formula & symmetry & system & method & lowest zone-center optical phonon frequency (negative if imaginary) [cm^-1] \\
\hline
C54 TiGe2 & Fddd & - & PET-OMat-S (machine-learned potential) & 94.14 \\
2H-CuAlO2 & P63/mmc & +1.6% (10-10) biaxial strain, out-of-plane dimension fixed & DFT-HSE06 & 79.12 \\